First-principles data

NaGa2PaCl8 (sodium gallium protactinium chloride) in P2/m, #10 by r2SCAN+rVV10 → enthalpy of formation -1.67 eV/atom
AgCu2PO4 in P1, #1 by r2SCAN+rVV10 → enthalpy of formation -1.34 eV/atom
Y3Rh9Ga3Si2 (yttrium rhodium gallium silicide) in P-62m, #189 by r2SCAN meta-GGA → enthalpy of formation -0.94 eV/atom
intermetallic MgPd2Ga in Cmcm, #63 by r2SCAN meta-GGA → enthalpy of formation -0.70 eV/atom
Co2RhAl3 in Cmmm by BLYP → enthalpy of formation -0.74 eV/atom
YMg4Cu in Pmma by r2SCAN meta-GGA → enthalpy of formation -0.11 eV/atom
HoCu4Al8 in I4/mmm by r2SCAN meta-GGA → enthalpy of formation -0.34 eV/atom
Bi3IrO7 in Cmcm by r2SCAN meta-GGA → enthalpy of formation -1.14 eV/atom
intermetallic Ti2InAl in P4/mmm, #123 by vdW-DF3-opt2 (remark: doubtful: it includes the strain energy of another functional's geometry) → enthalpy of formation -0.30 eV/atom
CaIn2O4 (calcium indium oxide) in Fd-3m, #227 by r2SCAN+D3(BJ) → enthalpy of formation -2.29 eV/atom
Nb8V2Re4O7 (niobium vanadium rhenium oxide) in P4/mmm, #123 by r2SCAN meta-GGA → enthalpy of formation -1.55 eV/atom
Sb2TeBr in R-3m, #166 by r2SCAN+rVV10 → enthalpy of formation -0.27 eV/atom
Mg2CdSe3 (magnesium cadmium selenide) in Cc, #9 by MACE-MPA-0+D3(BJ) (machine-learned potential) → enthalpy of formation -1.02 eV/atom
CsRbMgH4 (cesium rubidium magnesium hydride) in Cmcm, #63 by SCAN+rVV10 → enthalpy of formation -0.35 eV/atom
intermetallic Tl8Al in I4/mmm, #139 by r2SCAN meta-GGA → enthalpy of formation 0.10 eV/atom
YScAl2N4 in I-4m2 by SCAN (remark: doubtful: it includes the strain energy of another functional's geometry) → enthalpy of formation -1.52 eV/atom